DFT results

Mg5Sb2Te2 [F-43m] / DFT (r2SCAN) / conventional cell volume (72 atoms) 2291 Å³